Within r2SCAN, Ca₂Na₂O₁₃Si₅ (P1̄, triclinic) is found to have a highest principal lattice thermal conductivity (LTC) at room temperature from an r2SCAN phonon BTE calculation of 2.04 W/m·K.